Computed values

We ran HSE06 on the (221) surface of SrCa3F8 (space group Pm-3m) (ending in half a plane of F over 2 Ca, from the bulk band edges) and found that its surface EA is -0.08 eV.